Simulation summary

hexagonal W₂Se₃S (P6̄m2), vacant S site (Va_S), in the growth limit that most favours this defect by r2SCAN+rVV10 with HSE06 band edges -> defect formation energy at mid-gap 2.39 eV
Cu6NbVTe8 (P-42m), Gd on Cu's site, site 2g at 0 0 0.25, in the growth that favours it most by r2SCAN+rVV10 with HSE06 band edges (remark: further charges may be stable) -> defect formation energy at mid-gap 2.41 eV